Crystal  Symmetry  Method  Result
triclinic ZnSb4(NH3)6S7  No. 2  r2SCAN+rVV10  elastic stiffness C11 36.0 GPa; elastic stiffness C12 14.7 GPa; elastic stiffness C13 14.1 GPa; elastic stiffness C22 36.3 GPa; elastic stiffness C23 10.7 GPa; elastic stiffness C33 30.2 GPa
orthorhombic Pr2GeAs(101) surface  No. 63  r²SCAN  vacuum work function 3.34 eV